{"compound": "Zn6SeTe5", "space_group": "Pmm2", "method": "PET-MAD-S 1.6 (machine-learned potential)", "unit cell volume (12 atoms) [Å³]": 330.1}
{"compound": "Li2CuSb", "space_group": "F-43m", "method": "r²SCAN", "unit cell volume [Å³]": 249.8, "number of formula units Z": 4}
{"compound": "copper aluminum selenide (Cu7AlSe8)", "space_group": "C2", "method": "r²SCAN", "cell volume V [Å³]": 656.6, "number of formula units Z": 2}
{"compound": "Y4Se3SCl4", "space_group": "Fmm2", "method": "LDA", "cell volume V [Å³]": 1270, "number of formula units Z": 4}
{"compound": "LaNiC2", "space_group": "Amm2", "method": "B3LYP", "unit cell volume (Z = 2) [Å³]": 115.3}
{"compound": "Mg3Hg2ZnTe6", "space_group": "P3m1", "method": "PET-MAD-S 1.6 (machine-learned potential)", "unit cell volume (Z = 1) [Å³]": 402.1}
{"compound": "lanthanum thallium nitride (La3TlN)", "space_group": "Pm-3m", "method": "r2SCAN+rVV10", "volume of the unit cell (5 atoms) [Å³]": 133.4}
{"compound": "AgSH", "space_group": "Aem2", "method": "r2SCAN+rVV10", "cell volume V [Å³]": 217.4, "number of formula units Z": 4}
{"compound": "Cu2Cs2Cl2IBr", "space_group": "Amm2", "method": "HSE", "unit cell volume [Å³]": 530.4, "number of atoms in the cell": 16}
{"compound": "Sr-Pd-Au compound Sr2Pd2Au", "space_group": "Immm", "method": "r²SCAN", "unit cell volume (Z = 2) [Å³]": 240.7, "volume per atom [Å³]": 24.07}
{"compound": "Ca-Ag-In compound Ca2AgIn", "space_group": "P4/mmm", "method": "LDA", "volume of the conventional unit cell (4 atoms) [Å³]": 97.84, "volume per atom [Å³]": 24.46}
{"compound": "La-Zn compound La9Zn", "space_group": "P4/mmm", "method": "r²SCAN", "volume of the unit cell (10 atoms) [Å³]": 349.2, "volume per atom [Å³]": 34.92}
{"compound": "Ca2SiSe4", "space_group": "Pnma", "method": "r²SCAN", "conventional cell volume [Å³]": 793.5, "number of formula units Z": 4}
{"compound": "tungsten sulfide (WS3)", "space_group": "P21/c", "method": "GGA-PBE", "unit-cell volume [Å³]": 452.1, "number of formula units Z": 4, "volume per atom [Å³]": 28.25}
{"compound": "magnesium chromium oxide (MgCrO4)", "space_group": "Cmcm", "method": "r²SCAN", "unit cell volume (24 atoms) [Å³]": 289.4, "volume per atom [Å³]": 12.06}
{"compound": "As2O3", "space_group": "P-1", "method": "r2SCAN+D4", "unit-cell volume [Å³]": 345.2, "number of atoms in the cell": 20}
{"compound": "Ir-Ga compound IrGa3", "space_group": "Pm-3n", "method": "GGA-PBE", "volume of the conventional unit cell (8 atoms) [Å³]": 121.9}
{"compound": "Cd2ZrSiO6", "space_group": "Fm-3m", "method": "MACE-MPA-0 (machine-learned potential)", "unit cell volume [Å³]": 462.4, "number of formula units Z": 4}
{"compound": "Ni4Zr3Si3Ge", "space_group": "Imm2", "method": "MACE-MPA-0 (machine-learned potential)", "unit-cell volume (22 atoms) [Å³]": 322.1, "volume per atom [Å³]": 14.64}
{"compound": "Ni-Cu-Bi compound Ni5CuBi2", "space_group": "Amm2", "method": "MACE-MPA-0 (machine-learned potential)", "volume of the conventional unit cell [Å³]": 234.1, "number of atoms in the cell": 16}
{"compound": "barium magnesium germanide (Ba2Mg3Ge)", "space_group": "R-3m", "method": "LDA", "volume of the unit cell (hexagonal axes, 18 atoms) [Å³]": 501.8}
{"compound": "PtGeTe", "space_group": "Pmn21", "method": "HISS+SOC", "cell volume V (6 atoms) [Å³]": 126.0}
{"compound": "Y-Cu-Zn compound YCu6Zn6", "space_group": "Immm", "method": "r²SCAN", "unit cell volume (Z = 2) [Å³]": 361.1}
{"compound": "V3TiC2As2", "space_group": "Cm", "method": "r²SCAN", "volume of the unit cell [Å³]": 193.7, "number of formula units Z": 2}
{"compound": "calcium copper beryllium phosphide (Ca2CuBe2P3)", "space_group": "P63/mmc", "method": "r2SCANh", "unit cell volume [Å³]": 273.4, "number of atoms in the cell": 16}
{"compound": "sodium nickel iron arsenide (NaNiFeAs2)", "space_group": "I-4m2", "method": "PET-OMat-S (machine-learned potential)", "volume of the unit cell [Å³]": 175.0, "number of formula units Z": 2, "volume per atom [Å³]": 17.50}
{"compound": "sodium lithium chromium bromide (Na3Li3CrBr8)", "space_group": "C2/m", "method": "r2SCAN+U+rVV10", "unit-cell volume [Å³]": 719.1, "number of atoms in the cell": 30}
{"compound": "hafnium tungsten nitride (Hf2WN3)", "space_group": "I4/mmm", "method": "SevenNet-l3i5 (machine-learned potential)", "cell volume (12 atoms) [Å³]": 138.0}
{"compound": "Ru3Co4Ag", "space_group": "Cm", "method": "PET-OMat-S (machine-learned potential)", "volume of the unit cell (Z = 2) [Å³]": 206.4, "volume per atom [Å³]": 12.90}
{"compound": "Mn-Co-Pt-Al compound MnCoPtAl", "space_group": "R-3m", "method": "r²SCAN", "conventional cell volume (hexagonal axes, 24 atoms) [Å³]": 316.6}
{"compound": "Rh-Mn-Al compound Rh2MnAl", "space_group": "Fm-3m", "method": "GGA-PBE", "unit cell volume (16 atoms) [Å³]": 220.3}
{"compound": "HgMg2S2Se", "space_group": "Imm2", "method": "PW91", "conventional cell volume (12 atoms) [Å³]": 311.6}